Crystal  Space group  Case  expt.  Method  Result
OZn  -  P = 2 GPa  OZn (P63mc) at ambient pressure: a = 3.25, c = 5.21 Å; OZn (zincite, P63mc) at ambient pressure: density = 5.6 g/cm³  PBEsol  a 3.217 angstrom; lattice constant c 5.193 angstrom; mass density 5.806 g cm⁻³; nearest-neighbor distance averaged over all atoms 1.961 angstrom; distance from zinc to the closest atom in its first coordination shell 1.961 angstrom; maximum distance from Zn to its first-shell neighbors 1.968 angstrom
Nb2CSn MAX phase  P63/mmc  -  a = 3.24, c = 13.8 Å (MAX phase), density = 8.4 g/cm³  PBEsol  a 3.232 angstrom; lattice constant c 13.75 angstrom; mass density 8.451 g cm⁻³; nearest-neighbor distance averaged over all atoms 2.380 angstrom